Compound	Symmetry	Theory	Result
As$_{5}$GaIn$_{6}$Sb$_{2}$	R3m, #160	PET-MAD-S 1.6 (machine-learned potential)	unit cell volume (hexagonal axes) 1235 Å³; number of atoms in the cell 42; volume per atom 29.40 Å³
RbSe$_{4}$Ta$_{2}$	C2/m, #12	r2SCAN+rVV10	unit cell volume (Z = 2) 364.7 Å³
ZrRh	Pm-3m	r²SCAN	unit cell volume (2 atoms) 35.32 Å³
Ta3Al5	P4/mmm	LDA	unit cell volume 124.7 Å³; number of formula units Z 1; volume per atom 15.59 Å³
A15 Cr$_{3}$Ga	-	HSE	unit cell volume (8 atoms) 124.2 Å³; volume per atom 15.53 Å³
BGa$_{4}$P$_{5}$	R3m, #160	GGA-PBEsol	unit cell volume (hexagonal axes, Z = 3) 551.0 Å³; volume per atom 18.37 Å³
Ga$_{2}$Y	Imma, #74	r²SCAN	unit cell volume (Z = 4) 241.2 Å³
InMg$_{3}$N$_{3}$	R3m, #160	r²SCAN	unit cell volume (hexagonal axes) 282.4 Å³; number of formula units Z 3; volume per atom 13.45 Å³
HfO$_{4}$Si	P2, #3	GGA-PBEsol	unit cell volume (18 atoms) 296.4 Å³
In2GaAlN4	Pm	PET-MAD-S 1.6 (machine-learned potential)	unit cell volume 105.2 Å³; number of atoms in the cell 8; volume per atom 13.15 Å³
SZr	P6$_{3}$/mmc, #194	GGA-PBEsol	unit cell volume 68.49 Å³; number of formula units Z 2
Cu$_{2}$Si	R$\bar{3}$m, #166	AM05	unit cell volume (hexagonal axes, 18 atoms) 229.3 Å³; volume per atom 12.74 Å³
alpha-Sn	-	r²SCAN	unit cell volume 283.2 Å³; number of atoms in the cell 8
Ru4NiPdAl4	Amm2	r2SCAN+rVV10	unit cell volume 263.4 Å³; number of formula units Z 2
La3ZnAl3Si2	P-62m	GGA-PBEsol	unit cell volume (Z = 1) 195.6 Å³
HfNiP	P$\bar{6}$m2, #187	r2SCAN-L	unit cell volume 43.15 Å³; number of atoms in the cell 3